Calculated properties

Q: What does rSCAN give for V3Cr5 (P4/mmm, tetragonal) (remark: doubtful: it includes the strain energy of another functional's geometry)?
A: The E_f is 0.1 eV atom⁻¹.

Task: estimate the HISS result for Cd3SeC3 (P-6m2, hexagonal) (constrained to the Ca3SeC3 lattice).
Answer: calculated energy gap 0.0 eV

Task: estimate the DFT-r2SCAN result for Lu2Zr2O7 pyrochlore.
Answer: average electron effective mass 0.60 m₀

Q: What does DFT-HSE06 give for chalcopyrite CuBSe2 (under 12 GPa)?
A: The cell volume per atom is 15 Å³ per atom.

Task: estimate the Boltzmann equation in r2SCAN result for Tb2O2Se (P-3m1).
Answer: relative coherence contribution to the lattice thermal conductivity at 300 K (BTE, r2SCAN) 0.63 %, ratio of maximum to minimum directional lattice thermal conductivity at 300 K from the Boltzmann transport equation with the r2SCAN functional 1.64, lowest principal lattice thermal conductivity at 300 K from the phonon Boltzmann equation with r2SCAN force constants 10.62 W m⁻¹ K⁻¹, average frequency-normalised phonon linewidth at 300 K (Boltzmann transport, r2SCAN) 1.07 % and average lattice thermal conductivity at 300 K (r2SCAN) 15.2 W m⁻¹ K⁻¹

Q: What does r2SCAN with HSE06 band edges give for a V_Si center in RuSi4P4 (P1, triclinic) (1a (0.84, 0.97, 0.69)) (remark: further charges may be stable)?
A: The zero-phonon line (ZPL) for hole capture at q = -1 is 1.16 eV, the reorganisation energy λ for hole capture by a centre of charge -1 is 0.20 eV, the ⟨ħω⟩ (h⁺ capture, initial q = -1) is 33 meV, the lower-bound estimate of the Huang–Rhys parameter S for hole trapping in charge state -1 is 5.9, the classical hole capture barrier (q = -1) is 1.18 eV and the Eem (radiative h⁺ capture, initial charge -1) is 0.96 eV.

Q: What does r2SCAN+rVV10 give for In3SBr7 (P3m1, trigonal)?
A: The average Bader charge of In is 1.49 e, the average Bader charge of S is -0.85 e and the average Bader charge of Br is -0.52 e.

Task: estimate the DFT-r2SCAN result for the 193Ir Mössbauer spectrum of CeIrH6 (R-3m).
Answer: Ir IS vs. Ir metal 0.82 mm/s

Q: What does DFT-HSE06 give for RaIn4Se7 (Pc, monoclinic)?
A: The calculated smallest valence-to-conduction band separation at the same k-point is 1.92 eV.

Task: estimate the DFT-r2SCAN result for Ba3MgAg2 (P4/mmm).
Answer: bulk modulus B 22 GPa

Task: estimate the DFT-r2SCAN result for MgPt2Au8 (C2/m, monoclinic).
Answer: interband ε2 averaged over 800–2500 nm 29

Q: What does DFT-r2SCAN give for V20PtSi4C7(011) surface (Cmm2, orthorhombic)?
A: The specific surface energy is 2.5 J/m^2.